Compound; Symmetry; Case; Method; Result
AlN (aluminum nitride); -; native N interstitial, in the growth regime where the defect forms most readily; r2SCAN with HSE06 band edges; formation energy with Fermi level at valence band top (charge -3) 18.91 eV
WMoSe2S2; P-6m2, hexagonal; Se vacancy, in the growth regime where the defect forms most readily; r2SCAN+rVV10 with HSE06 band edges; formation energy with Fermi level in mid gap 1.69 eV
PdTeSe2; P2/c; -; r2SCAN meta-GGA; "absorption of a small sphere in water (400 to 700 nm) 21 μm²/μm³; absorption of a small sphere in water (700 to 1350 nm) 4.6 μm²/μm³"
Y2Ge3; P4/mbm, tetragonal; -; r2SCAN meta-GGA; volume 21.9 Å³/atom